Formula	Symmetry	Functional	Conventional cell volume (Z = 2) [Å³]	Volume per atom [Å³]
Sn₅SiAs₆	Cm	PET-MAD-S 1.6+D3(BJ) (machine-learned potential)	652.8	27.20